tetragonal Al$_{4}$AsSe$_{3}$ (I4/mmm) was studied in SevenNet-0 (machine-learned potential), where its B$_{0}$ equals 77 GPa.